Computed values

orthorhombic La6Al3ZnCd2 in Cmmm, orthorhombic
functional: DFT (PBEsol)
formation enthalpy: -0.32 eV per atom

orthorhombic Ba4Al6O12(O2) in Cmc21, orthorhombic
functional: r2SCAN meta-GGA
formation enthalpy: -3.09 eV per atom

monoclinic NbTeF2 in C2/m, monoclinic
functional: r2SCAN+rVV10
formation enthalpy: -2.20 eV per atom

tetragonal CuBeO2 in P-4m2, tetragonal
functional: r2SCAN+U
formation enthalpy: -1.90 eV per atom

triclinic C13H10BrNO2 in P-1, triclinic
functional: r2SCAN+rVV10
formation enthalpy: -0.13 eV per atom

CsCl-type PdAl
functional: vdW-DF3-opt2
formation enthalpy: -0.88 eV per atom
experiment: PdAl (phase not stated): formation enthalpy -180 kJ/mol

orthorhombic Nb5Rh in Cmmm, orthorhombic
functional: DFT (PBEsol)
formation enthalpy: -0.18 eV per atom

trigonal Li2Cu8Sn3 in P-3m1, trigonal
functional: r2SCAN+rVV10
formation enthalpy: -0.05 eV per atom

monoclinic SrInRhO4 in P21/m, monoclinic
functional: r2SCAN meta-GGA
formation enthalpy: -1.88 eV per atom

tetragonal CaMg4Sn3 in P4/mmm, tetragonal
functional: r2SCAN meta-GGA
formation enthalpy: -0.35 eV per atom

hexagonal MnFeGe
functional: rSCAN
remark: doubtful: it includes the strain energy of another functional's geometry
formation enthalpy: -0.03 eV per atom

Fe4BeAs2 in I4/mcm
functional: r2SCAN meta-GGA
formation enthalpy: -0.09 eV per atom